DFT results

## LaIr3Pt2 [P6/mmm]
MACE-MPA-0 (machine-learned potential) results
volume of the unit cell: 111.4 Å³
number of atoms in the cell: 6
volume per atom: 18.56 Å³

## Ba2AgIn3Sn4 [P-4m2]
r2SCAN results
volume of the unit cell: 303.6 Å³
number of atoms in the cell: 10

## cubic ThPt₅ [F4̄3m]
r2SCAN results
volume of the unit cell (Z = 4): 432.2 Å³

## rhombohedral LuOF (lutetium oxyfluoride) [R3̄m]
SevenNet-l3i5 (machine-learned potential) results
volume of the unit cell (hexagonal axes, Z = 6): 227.4 Å³
volume per atom: 12.64 Å³

## KGdCuO3 [P21/m]
r²SCAN+U+rVV10 results
volume of the unit cell (12 atoms): 179.0 Å³

## Sc2NbCo2 [Immm]
r2SCAN results
volume of the unit cell (10 atoms): 168.7 Å³
volume per atom: 16.87 Å³

## tetragonal LaBiOS₂
HSE06+D3 results
volume of the unit cell: 218.4 Å³
number of atoms in the cell: 10

## cubic Ti₃ZnC [Pm3̄m]
r2SCAN results
volume of the unit cell: 71.40 Å³
number of atoms in the cell: 5

## hexagonal NbCuSi [P6̄2m]
r2SCAN results
volume of the unit cell: 126.1 Å³
number of formula units Z: 3

## CsPbI3 [I4/mcm]
r2SCAN results
volume of the unit cell: 989.2 Å³
number of atoms in the cell: 20

## rhombohedral GeSb₂Se₂Te₂ [R3m]
rev-vdW-DF2 results
volume of the unit cell (hexagonal axes): 598.7 Å³
number of formula units Z: 3
volume per atom: 28.51 Å³

## monoclinic Rb₃CePu₂Se₆ [C2/m]
r²SCAN+rVV10 results
volume of the unit cell (Z = 2): 771.4 Å³